Simulation summary

Ga2Mo3Ti3 [R32]
functional: r²SCAN
ωp: 2.62 eV
vF,rms: 2.11 ×10⁵ m/s
ρ·λ: 16.6 ×10⁻¹⁶ Ω m²
smallest intraband plasma frequency: 2.56 eV
maximum plasma frequency: 2.74 eV
product of bulk resistivity and mean free path (ρ0λ) along the optimal axis: 14.0 ×10⁻¹⁶ Ω m²

ScCsSTe [R3m]
functional: r²SCAN
εs: 15.1

Sc8RhPd2 [C2/m], (100) surface, ending in Sc over Pd, Sc and Sc
functional: r²SCAN
work function: 3.50 eV

ZrTa2SnC2 [P-6m2]
functional: r²SCAN
cell volume per atom: 15.2 Å³/atom

CaCl2F2 [C2/m]
functional: r2SCAN+rVV10
cell volume per atom: 19.1 Å³/atom

Au2Nb3 [I4/mmm]
functional: r²SCAN
bulk modulus B0: 187 GPa

Re2TaTi [Fm-3m], (221) surface plane
functional: r²SCAN
surface energy: 3.52 J/m^2

GdKCs2I6 [Fm-3m], 155Gd Mössbauer effect
functional: r2SCAN+rVV10
isomer shift δ at the Gd site referred to a source embedded in SmPd3: 0.52 mm/s
electric quadrupole interaction parameter eQV_zz for gadolinium: 0.00 mm/s

InK2CsAs2 [Ibam]
functional: r2SCAN+rVV10
minimum indium–arsenic bond distance d_min: 2.73 angstrom
minimum potassium–arsenic bond distance d_min: 3.29 angstrom
nearest-neighbour Cs–Cs distance: 3.56 angstrom

GeSiB5 [C2]
functional: r²SCAN
bulk modulus B0: 160 GPa

BiPt9Mn2 [P4/mmm]
functional: r²SCAN
total magnetic moment per atom: 0.84 μB/atom

PdVTi2N [P4/mmm]
functional: r²SCAN
reflectivity for light of wavelength 450 nm: 53 %
reflectivity for light of wavelength 550 nm: 56 %
reflectivity for light of wavelength 633 nm: 57 %
reflectivity for light of wavelength 650 nm: 57 %

NaMoS2O8 [P-3]
functional: r2SCAN+U
m* of holes parallel to the (001) plane: 23 m_e

a-O60Sn20Zn20, v_{O} defect, site-averaged, EF − E_VBM = 0, O2 molecules as the reservoir
functional: HSE06
remark: this method failed its lab check; a learned potential made the glass; only 1 of 6 sites gave a value; the carrier often lies away from the defect
formation energy in charge state -1: 6.83 eV

K2MoO3(C2O4)·H2O [P2_1/c]
functional: r2SCAN+U+rVV10
conduction-band density-of-states effective mass: 11 m_e
CB effective density of states at 300 K: 8.8e+20 per cm³
energy offset of the second conduction band from the first: 0.00 eV
hole effective mass mp*: 34 m_e
hole DOS mass mdh: 19 m_e
Nv at 300 K: 2e+21 per cm³

GaHg2AgTe4 [I-42m]
functional: r2SCAN+rVV10
mean atoms-in-molecules (AIM) basin volume for Ag: 25.6 Å3
mean atoms-in-molecules (AIM) basin volume for Hg: 29.4 Å3
mean atoms-in-molecules (AIM) basin volume for Ga: 18.4 Å3
mean atoms-in-molecules (AIM) basin volume for Te: 39.1 Å3

double perovskite Ba2CdWO6 [Fm-3m]
functional: r²SCAN
computed minimum direct band gap with spin-orbit coupling: 3.62 eV

AgCa2SrN [P4/mmm]
functional: r2SCAN+rVV10
absorption cross section per unit volume of a small sphere in water from 400 to 700 nm: 16 μm²/μm³
absorption cross section per unit volume of a small sphere in water from 700 to 1350 nm: 25 μm²/μm³

Ge2As2Se [Cmc2_1]
functional: r2SCAN+rVV10
cell volume per atom: 24.2 Å³/atom

Ni6Al2B [Fm-3m]
functional: r²SCAN
bulk modulus B0: 205 GPa

MgGa2SiAs4 [I-42m], Al on Si's site, in the growth that favours it most
functional: r2SCAN with HSE06 band edges
defect formation energy at the valence band maximum (q = 0): 1.12 eV
defect formation energy at the valence band maximum (q = -1): 1.16 eV

Cu4U3Ge4 [Immm]
functional: r²SCAN
worst-axis resistivity scaling figure of merit ρ0 × λ: 71.0 ×10⁻¹⁶ Ω m²

Rh5MnSc4 [P4/mmm]
functional: r²SCAN
ωp: 3.91 eV
vF,rms: 6.39 ×10⁵ m/s
ρ·λ: 22.3 ×10⁻¹⁶ Ω m²
smallest intraband plasma frequency: 3.87 eV
maximum plasma frequency: 3.98 eV
product of bulk resistivity and mean free path (ρ0λ) along the optimal axis: 22.2 ×10⁻¹⁶ Ω m²

ordered Mg0.5Cd0.5Se [R3m]
functional: r2SCAN+rVV10
root-mean-square displacement of Mg along one axis at 298 K: 0.132 angstrom
root-mean-square displacement of Cd along one axis at 298 K: 0.145 angstrom
root-mean-square displacement of Se along one axis at 298 K: 0.126 angstrom

Fe3La2CaO9 [Pnma]
functional: r2SCAN+U
valence-band separation Ev1 − Ev2 within the VBM spin channel: 0.05 eV

AlBa2SbO6 [Fm-3m]
functional: r²SCAN
temperature coefficient of the band gap at 300 K: -0.75 meV/K
zero-point renormalisation (ZPR) of Eg: -463 meV
Eg(300 K) − Eg(static lattice): -577 meV
ΔEg (0 K → 300 K): -114 meV
⟨ε∞⟩: 4.10

Sn4CaSe5 [Immm]
functional: HSE06 with spin–orbit coupling
intrinsic Seebeck coefficient at 300 K with DOS scattering: 294 μV/K
intrinsic Seebeck coefficient at 600 K with DOS scattering: 186 μV/K
intrinsic Seebeck coefficient at 900 K with DOS scattering: 131 μV/K

2H-VTe2 [P63/mmc]
functional: rVV10
total magnetic moment per atom: 0.31 μB/atom

1T-VSe2
functional: optB88-vdW
total magnetic moment per atom: 0.23 μB/atom

ordered In0.125Ga0.875Sb [F-43m]
functional: r2SCAN+rVV10
average second-order on-site IFC of In atoms: 139 N/m
average second-order on-site IFC of Ga atoms: 125 N/m
average second-order on-site IFC of Sb atoms: 150 N/m

SnZnBa [P6_3/mmc]
functional: r2SCAN with spin–orbit coupling
remark: The undoped crystal's own electrons and holes change the coefficient by 10 μV/K or more up to 10²⁰ per cm³ at 300 K, up to 10²⁰ at 600 K and up to 10²¹ at 900 K, and the second set's often at heavier doping and lower temperature too. Those values, of which some even have their sign reversed, hang on the overlap, and on giving electrons and holes the same relaxation time. r2SCAN can close a real gap
intrinsic Seebeck coefficient at 300 K with DOS scattering: 16 μV/K
intrinsic Seebeck coefficient at 600 K with DOS scattering: 32 μV/K
intrinsic Seebeck coefficient at 900 K with DOS scattering: 36 μV/K

In2CrF8 [C2/m]
functional: r2SCAN+U and HSE06
frequency of the highest polar LO mode: 675 cm⁻¹